DFT results

Formula, Space group, System, Theory, Δz of surface O (positive away from the slab center) [Å], Δz of surface Gd (positive away from the slab center) [Å]
gadolinium niobium oxide (GdNbO₄), #15, "(110) face, GdO-terminated, with O beneath", r2SCAN, 0.16, -0.30